Computed values

Heusler ScCu2In | r2SCAN meta-GGA | mass density 7.40 g/cc | energy above the lowest-energy combination of other phases 9 meV atom⁻¹ | crystal binding energy relative to isolated atoms 3.91 eV/atom | density of states at the Fermi energy 0.36 per eV per atom
Pt2Fe5Pd3 (P2/m) | PBEsol+DMFT | computed band gap 0.00 eV
HfSiO4 (I41/amd), holes | PBEsol on HSE06 bands (remark: Along at least one direction, the mobility isn't converged; The power factor isn't converged with the carriers' mesh of wavevectors) | conductivity effective mass along a at 300 K 1.8 m_e | transport effective mass in the c direction at 300 K 6.1 m_e
SiAs4Te7 (P-3m1) | r2SCAN+rVV10 | bulk/shear modulus ratio 1.42 | longitudinal acoustic velocity 3.45 km s⁻¹ | S-wave velocity V_S 2.08 km s⁻¹ | average sound speed v_avg 2.30 km s⁻¹ | θ_D 227 K | theoretical minimum κ_L 0.47 W/m·K
CaMgPd2Ge2 (P-3m1, #164) | r2SCAN meta-GGA | average QTAIM atomic volume of Ca 14.5 Å³ | average QTAIM atomic volume of Mg 5.6 Å³ | average QTAIM atomic volume of Pd 23.8 Å³ | average QTAIM atomic volume of Ge 22.9 Å³
Rb2Mo2O7 (P-1) | r2SCAN meta-GGA | computed min. direct gap 3.87 eV
PtIn6Ge2O9 (Fm-3m, #225), indium antisite on the platinum site | DD-RSH-CAM | triple donor level (+3/+2) above E_v 1.47 eV | triple donor level (+3/+2) below E_c 1.37 eV | double donor level (+2/+1) above E_v 1.53 eV | double donor level (+2/+1) below E_c 1.31 eV | donor level (+1/0) above E_v 2.02 eV | donor level (+1/0) below E_c 0.82 eV
K2Cu3MgF12 (R-3m, #166) | HSE06 hybrid DFT | computed band gap in one spin channel 2.23 eV
Ta3C2 (P-3m1, #164) | r2SCAN meta-GGA | density of states at the Fermi level with spin-orbit coupling 0.49 per eV per atom | cohesion energy calculated with SO coupling 8.17 eV/atom
RbInS2 (C2/c, #15) | B3LYP | computed min. direct gap 3.29 eV
Ti4Rh7Si6 (Im-3m, #229) | linear response in r2SCAN | electron-phonon coupling constant 0.32
Pt2ZnAl (P4/mmm) | r2SCAN meta-GGA | ratio of absorption cross-section to particle volume for a small sphere suspended in water at wavelengths of 400 to 700 nm 19 μm²/μm³ | ratio of absorption cross-section to particle volume for a small sphere suspended in water at wavelengths of 700 to 1350 nm 6.1 μm²/μm³
Pd2SnO6 (C2/m), at 600 K | r2SCAN+rVV10 | size of cubic forces relative to harmonic forces in per cent for classical thermal motion 18 | 100 × τ_4ph⁻¹/τ_total⁻¹ for heat-carrying modes 8 | wave-like tunneling share of κ_L in percent 2
Zn2CdC3N6 (C2/m, #12) | PET-OMat-S (machine-learned potential) | mean atomic volume 11.9 Å³ per atom
LiVP2O7 (P21, #4), T/K = 600 | r2SCAN+U | Λ_median of heat-carrying phonons 23 nm | median phonon group velocity (heat-carrying modes) 3.6 km s⁻¹ | median heat-carrier lifetime 5.2 ps
CsAgCl2 (P4/nmm) | r2SCAN+rVV10 | ΔE_hull 0.0 meV atom⁻¹ | crystal binding energy relative to isolated atoms 3.16 eV/atom | mass density 4.25 g/cc
K3CrO8 (I-42m, #121) | r2SCAN meta-GGA | maximum local spin moment 1.309 Bohr magnetons
Hf2RhPt (Cmcm, #63) | r2SCAN meta-GGA | heat of formation -1.08 eV/atom
Ag2CuGeS4 (I-4, #82) | r2SCAN meta-GGA | unscreened plasma energy of the conduction electrons 2.29 eV | lowest unscreened intraband plasma energy over electric-field directions 2.15 eV | lowest plasmon energy 1.33 eV | transparency bandwidth above the plasmon resonance 0.00 eV | solar energy absorption of an opaque layer 73 % | luminous transmittance of a 10 nm thick film 84 %
Ag2MgSiS4 (I-4, #82), n-type carriers | HSE06 + spin-orbit coupling | peak thermoelectric power factor per relaxation time at 300 K 2.0 ×10¹⁰ W/(m K² s) | peak thermoelectric power factor per relaxation time at 600 K 5.6 ×10¹⁰ W/(m K² s) | peak thermoelectric power factor per relaxation time at 900 K 9.9 ×10¹⁰ W/(m K² s)
TiTa (P21/m) | r2SCAN meta-GGA | bulk elastic modulus 146 GPa
CsK2I3 (P-3m1, #164) | PET-MAD-S 1.6+D3(BJ) (machine-learned potential) | mean atomic volume 46.9 Å³ per atom
Ag2Ga2Se3S (C2, #5), T/K = 300 | r2SCAN meta-GGA | lattice thermal conductivity κ_L of an individual 100 nm crystallite along the a axis 0.54 W/m·K | lattice thermal conductivity along the b axis within a single 100 nm grain 0.54 W/m·K | intragrain lattice thermal conductivity along c for a grain size of 100 nm 0.49 W/m·K
In3PO4 (P63, #173), lithium dopant on an indium site, at the chemical potential limit most favorable to the defect | r2SCAN with HSE06 band edges | formation energy (charge 0, Fermi level at VBM) 0.33 eV | formation energy (charge -2, Fermi level at VBM) 2.90 eV
Pt3AgCu8, (001) slab, ~13 Å thick ({111} of the parent cubic lattice), outermost Cu replaced by Ni | r2SCAN meta-GGA (remark: doubtful) | maximum local spin moment 0.900 Bohr magnetons
Ba2IrGa6 (P-3m1, #164) | r2SCAN meta-GGA | imaginary part of the dielectric constant due to interband transitions at 3 eV 9.7 | imaginary part of the dielectric constant due to interband transitions at 5 eV 6.2
MgZr2Pt9 (P4/mmm, #123) | r2SCAN meta-GGA (remark: metallic, and in good metals electrons carry most of the heat) | bulk/shear modulus ratio 2.31 | longitudinal acoustic velocity 4.58 km s⁻¹ | S-wave velocity V_S 2.40 km s⁻¹ | average sound speed v_avg 2.68 km s⁻¹ | θ_D 318 K | theoretical minimum κ_L 0.83 W/m·K
CaZnSi (P63/mmc) | r2SCAN + spin-orbit coupling (remark: The undoped crystal's own electrons and holes change the coefficient by 10 μV/K or more up to 10²⁰ per cm³ at 300 K, up to 10²⁰ at 600 K and up to 10²⁰ at 900 K, and the second set's often at heavier doping and lower temperature too. Those values, of which some even have their sign reversed, hang on the overlap, and on giving electrons and holes the same relaxation time. r2SCAN can close a real gap. HSE06 gives these bands no gap) | intrinsic S_aa(600 K) 2 μV/K | intrinsic S_aa(900 K) 6 μV/K | intrinsic Seebeck coefficient along the c axis at 300 K -87 μV/K | intrinsic Seebeck coefficient along the c axis at 600 K -135 μV/K | intrinsic Seebeck coefficient along the c axis at 900 K -154 μV/K
Na3VO3S (R3c, #161) | r2SCAN meta-GGA | n_o 1.719 | refractive index for light polarized along the c axis 1.864
InCrSbO6 (P42nm, #102), T/K = 300 | r2SCAN+U | phonon frequency below which 50% of the heat is carried for a grain size of 100 nm 100 1/cm | phonon frequency below which 90% of the heat is carried for a grain size of 100 nm 221 1/cm
LaMgCu4 (F-43m, #216) | the RPA on formation and cohesion (on r2SCAN's orbitals) | formation energy from exact exchange plus RPA correlation (EXX+RPA) -0.11 eV/atom
Sc6SbO12 (R-3, #148) | r2SCAN meta-GGA | ρλ along the worst axis 126 ×10⁻¹⁶ Ω m² | spin polarisation of the current -100 %